Simulation summary

We ran DFT-PBEsol on Li2LuO6I (space group R-3, no. 148) (under 8 GPa pressure) and found that its theoretical bandgap energy is 3.0 eV.

When the (001) Ta10W surface (space group C2/m, no. 12) (6.2 Å thick film) is calculated with HSE03, the theoretical bandgap energy is 0.0 eV.

We ran DFT-HSE06 on SrNi(CO3)2 (space group R-3, no. 148) and found that its theoretical bandgap energy is 5.4 eV.

When AgCuZrSe3 (space group Cmcm, no. 63) is calculated with DFT-HSE06, the theoretical bandgap energy is 0.8 eV.

When ScCrTeO6 (space group P-31c, no. 163) is calculated with DFT-HSE06, the theoretical bandgap energy is 4.1 eV.

We ran HSE12s on Y6Sb3AsSe2 (space group C2, no. 5) and found that its theoretical bandgap energy is 0.0 eV.

When Tl4FeCl6 (space group Cc, no. 9) is calculated with r2SCAN+U+rVV10, the theoretical bandgap energy is 2.9 eV.

In the lab, Ta3Sn (A15, Pm-3n) shows a band gap of 0 eV (a metal, no gap). We ran DFT-r2SCAN on Ta3Sn (space group P4/mmm, no. 123) and found that its theoretical bandgap energy is 0.0 eV.

When AgZnInTe3 (space group P1, no. 1) is calculated with DFT (LDA) (remark: doubtful: the result may owe much to the strain of another method's geometry), the theoretical bandgap energy is 0.0 eV.

When AgHgPTe4 (space group Pc, no. 7) is calculated with DD-RSH-CAM, the theoretical bandgap energy is 1.1 eV.

We ran DFT-HSE06 on NaBa3Y3Si6O20 (space group Ama2) and found that its theoretical bandgap energy is 6.5 eV.

We ran HSE06+D3(BJ) on C8H26Al2N4 (space group P-1, no. 2) (under 1.5 GPa pressure) and found that its theoretical bandgap energy is 5.0 eV.

We ran DFT-HSE06 on GaBP2 (space group R3m, no. 160) (under biaxial strain of +0.5% in the (10-10) plane) and found that its theoretical bandgap energy is 1.1 eV.

When InNiF6 (space group R-3, no. 148) ((10-11)-layered antiferromagnetic order) is calculated with DFT-HSE06 (remark: doubtful), the theoretical bandgap energy is 2.7 eV.

We ran r2SCAN+rVV10 on Y2Te2S (space group Pnma, no. 62) (remark: without spin-orbit coupling) and found that its theoretical bandgap energy is 0.2 eV.

When BaMnF4 (barium manganese tetrafluoride) (space group Cmc2_1, no. 36) is calculated with optB88-vdW, the theoretical bandgap energy is 2.7 eV.

We ran DFT-r2SCAN on HfNiAs (space group Pnma) and found that its theoretical bandgap energy is 0.0 eV.

When ordered Sn0.5Ge0.5Te (space group R3m, no. 160) is calculated with DFT-HSE06, the theoretical bandgap energy is 0.3 eV.

When Ag16In8Al7BSe32 (space group I-4, no. 82) is calculated with HSEsol, the theoretical bandgap energy is 1.5 eV.

Measurements on I (Cmce) find a band gap of 1.3 eV. When orthorhombic elemental iodine is calculated with GW (G0W0@r2SCAN), the theoretical bandgap energy is 2.0 eV.

We ran DFT-HSE06 on C15H15BrN2O3 (space group P-1, no. 2) and found that its theoretical bandgap energy is 3.9 eV.

We ran DSH on Ca2H3Br (space group P-3m1, no. 164) (+0.8% [0001] uniaxial strain) and found that its theoretical bandgap energy is 3.2 eV.

When CaPd3Si2 (space group C2/m) is calculated with DFT-HSE06, the theoretical bandgap energy is 0.0 eV.

We ran DFT-HSE06 on Fe13Ge3 (space group Pm-3m, no. 221) (under biaxial strain of +0.75% in the (001) plane) and found that its theoretical bandgap energy is 0.0 eV.

We ran N12-SX on the (0001) Sr3CoC3N3 surface (space group P6_3/m, no. 176) (8.0 Å thick film) and found that its theoretical bandgap energy is 0.7 eV.

When AgGaS2 (I-42d) is measured, the band gap is 2.68 eV (chalcopyrite). When chalcopyrite AGS is calculated with DD-r2SCANH with spin-orbit coupling, the theoretical bandgap energy is 2.6 eV.

When FrInP2S7 (space group C2, no. 5) is calculated with DFT-HSE06, the theoretical bandgap energy is 3.1 eV.

We ran r2SCAN+rVV10 on C23H45N3O3 (space group P1, no. 1) and found that its theoretical bandgap energy is 5.3 eV.

We ran DFT-HSE06 on Li4HgP2 (space group Cc) and found that its theoretical bandgap energy is 1.5 eV.

We ran DFT-r2SCAN on Li2HfZn2In (space group I4/mmm, no. 139) and found that its theoretical bandgap energy is 0.0 eV.

When Cu2HgBr2ClI (space group P1) is calculated with B1WC, the theoretical bandgap energy is 1.6 eV.

We ran DFT-HSE06 on CaAg2Ge2 (space group I4/mmm, no. 139) and found that its theoretical bandgap energy is 0.0 eV.